DFT results

Within DFT (r2SCAN), Mg2CoIr5B2 (P4/mbm) is found to have a sizes of spin moments (with spin-orbit coupling, Co) of 2.27 μB.